First-principles data

Formula & Symmetry & Theory & Result \\
\hline
YThFe2B2 & P4mm & r²SCAN & unit-cell volume 99.78 Å³; number of atoms in the cell 6 \\
SnZn$_{5}$Ti$_{6}$ & Cmmm & r²SCAN & volume of the unit cell 384.7 Å³; number of formula units Z 2; volume per atom 16.03 Å³ \\